1. Al2MnTe4 [I-42m]: PET-OMat-S (machine-learned potential) unit cell volume (14 atoms) 450.9 Å³
2. Al2SeO6 [Pnnm]: r²SCAN unit cell volume (Z = 2) 169.4 Å³